Q: What does r2SCAN+rVV10 give for a-Sn11.5In11.1Zn9.9Ga7.1O60.3 (remark: a learned potential made the glass)?
A: The constant-volume specific heat (harmonic approximation, 500 K) is 0.473 J/(g K) and the constant-volume specific heat (harmonic approximation, 600 K) is 0.488 J/(g K).